{"formula": "MoON", "sg": "I41md", "xc": "DFT (r2SCAN)", "unit cell volume (12 atoms) [Å³]": 151.2, "volume per atom [Å³]": 12.60}
{"formula": "L11 PdPt", "xc": "PET-MAD-S 1.6 (machine-learned potential)", "cell volume (hexagonal axes, 6 atoms) [Å³]": 90.68}
{"formula": "cubic GeMnO6Sr2", "sg": "Fm-3m", "xc": "r2SCAN+U", "unit cell volume (Z = 4) [Å³]": 440.4}
{"formula": "orthoferrite SmFeO3", "sg": "Pnma", "xc": "r2SCAN+U", "volume of the conventional unit cell (20 atoms) [Å³]": 233.8}